First-principles data

Crystal, Symmetry, Functional, Atomic volume [Å³ per atom]
Pb4Cu3RuO12, R3, DFT (r2SCAN), 12.4